DFT results

r2SCAN run on Hf2Pt2Au [P4/mbm, No. 127] finished: avg. Bader vol. (Hf) = 12.8 Å^3, avg. Bader vol. (Pt) = 22.0 Å^3, avg. Bader vol. (Au) = 22.9 Å^3
r2SCAN run on Ag4Au8Ga [Pmm2, No. 25] finished: avg. Bader vol. (Ag) = 16.6 Å^3, avg. Bader vol. (Au) = 19.6 Å^3, avg. Bader vol. (Ga) = 16.4 Å^3
r2SCAN run on BaCu2Zn9 [I41/amd, No. 141] finished: avg. Bader vol. (Ba) = 24.3 Å^3, avg. Bader vol. (Cu) = 14.6 Å^3, avg. Bader vol. (Zn) = 15.5 Å^3
r2SCAN run on KLiSiAs2 [C2/m] finished: avg. Bader vol. (K) = 22.7 Å^3, avg. Bader vol. (Li) = 3.5 Å^3, avg. Bader vol. (Si) = 15.2 Å^3, avg. Bader vol. (As) = 37.6 Å^3
r2SCAN run on Tl3(HSeO4)(SeO4) [Cm, No. 8] finished: avg. Bader vol. (Tl) = 28.4 Å^3, avg. Bader vol. (H) = 1.3 Å^3, avg. Bader vol. (Se) = 8.5 Å^3, avg. Bader vol. (O) = 16.5 Å^3
r2SCAN run on LiErO2 [I41/amd] finished: avg. Bader vol. (Li) = 3.6 Å^3, avg. Bader vol. (Er) = 12.4 Å^3, avg. Bader vol. (O) = 16.5 Å^3
r2SCAN+rVV10 run on CsInP [C2/m, No. 12] finished: avg. Bader vol. (Cs) = 38.2 Å^3, avg. Bader vol. (In) = 25.4 Å^3, avg. Bader vol. (P) = 33.6 Å^3
r2SCAN run on Y3Zn8Ga3 [Immm, No. 71] finished: avg. Bader vol. (Y) = 16.1 Å^3, avg. Bader vol. (Zn) = 17.8 Å^3, avg. Bader vol. (Ga) = 19.5 Å^3
r2SCAN run on CsPO2Cl2 [Pnma, No. 62] finished: avg. Bader vol. (Cs) = 37.4 Å^3, avg. Bader vol. (P) = 4.5 Å^3, avg. Bader vol. (O) = 20.1 Å^3, avg. Bader vol. (Cl) = 30.5 Å^3
r2SCAN run on HfCoPt2 [I4/mmm] finished: avg. Bader vol. (Hf) = 11.7 Å^3, avg. Bader vol. (Co) = 11.8 Å^3, avg. Bader vol. (Pt) = 18.9 Å^3
r2SCAN+rVV10 run on C12H10CuIN6 [P-1, No. 2] finished: avg. Bader vol. (Cu) = 15.1 Å^3, avg. Bader vol. (C) = 9.7 Å^3, avg. Bader vol. (N) = 13.3 Å^3, avg. Bader vol. (H) = 5.5 Å^3, avg. Bader vol. (I) = 46.9 Å^3
r2SCAN run on Hf5Co4Pd [P4/mmm] finished: avg. Bader vol. (Hf) = 14.2 Å^3, avg. Bader vol. (Co) = 17.8 Å^3, avg. Bader vol. (Pd) = 21.5 Å^3